r2SCAN gives RbNaZnSe2 in C2/c a unit-cell volume of 576.0 Å³ and a number of formula units Z of 4.
r2SCAN gives CaCoO2 in Cmmm a conventional cell volume of 195.6 Å³ and a number of atoms in the cell of 16.
TPSS gives L12 VRh3 a cell volume V (4 atoms) of 53.89 Å³.
BLYP gives GdC2 in I4/mmm a unit cell volume (Z = 2) of 92.34 Å³.
PET-MAD-S 1.6 (machine-learned potential) predicts that Mg2KGaS4 in I-42m has a unit cell volume (16 atoms) of 374.2 Å³.
MACE-MPA-0 (machine-learned potential) predicts that BaSrCa3Te5 in Cm has a unit cell volume of 722.6 Å³ and a number of formula units Z of 2.
r2SCAN+rVV10 gives perovskite NaSbO3 a cell volume V (Z = 4) of 224.2 Å³ and a volume per atom of 11.21 Å³.
PET-OMat-S (machine-learned potential) gives Mg3InTe4 in Cmmm a cell volume (16 atoms) of 446.4 Å³.
optB86b-vdW gives FeIn4 in Im-3m a cell volume V (Z = 2) of 231.5 Å³ and a volume per atom of 23.15 Å³.
PBEsol gives Ag2H2F5 in Immm a unit-cell volume of 234.9 Å³ and a number of atoms in the cell of 18.
r2SCAN predicts that rhombohedral YOF in R-3m has a unit cell volume (hexagonal axes) of 236.0 Å³, a number of formula units Z of 6 and a volume per atom of 13.11 Å³.
CHGNet 0.3.0 (machine-learned potential) predicts that CuAu-type InGaAs2 has a volume of the unit cell of 106.7 Å³ and a number of formula units Z of 1.
HSE06 gives Hf3RuN4 in Cmmm (remark: doubtful: the cell's symmetry or starting geometry may have kept it from a lower structure) a volume of the conventional unit cell (Z = 2) of 183.0 Å³.
SevenNet-0 (machine-learned potential) gives 4H-Cu a cell volume V (4 atoms) of 47.18 Å³ and a volume per atom of 11.80 Å³.
optB88-vdW predicts that K2TaNbO6 in P4/mmm has a unit cell volume of 129.4 Å³ and a number of atoms in the cell of 10.
rVV10 gives CdGa2SnO6 in P-3m1 a volume of the unit cell of 126.8 Å³ and a number of formula units Z of 1.
rev-vdW-DF2 gives CrP2Se6 in R3 a volume of the conventional unit cell (hexagonal axes) of 649.2 Å³ and a number of formula units Z of 3.
r2SCAN+U predicts that MnTiGeO5 in Pnnm has a unit-cell volume of 431.4 Å³ and a number of atoms in the cell of 32.
LAK gives GeC in P-6m2 a unit cell volume of 22.71 Å³ and a number of atoms in the cell of 2.
r2SCAN+rVV10 gives AgBC4N4 in P-43m a conventional cell volume of 186.9 Å³, a number of atoms in the cell of 10 and a volume per atom of 18.69 Å³.
r2SCAN0 predicts that KLiF2 in P4/nmm has a cell volume V of 103.1 Å³, a number of formula units Z of 2 and a volume per atom of 12.89 Å³.
GFN1-xTB (tight binding) predicts that fcc Pd has a conventional cell volume (4 atoms) of 63.22 Å³.
PET-OMAD-S (machine-learned potential) gives PtOS in Cmmm a conventional cell volume of 170.0 Å³, a number of atoms in the cell of 12 and a volume per atom of 14.17 Å³.
SevenNet-0 (machine-learned potential) predicts that In4BP5 in Cm has a cell volume V of 452.4 Å³ and a number of formula units Z of 2.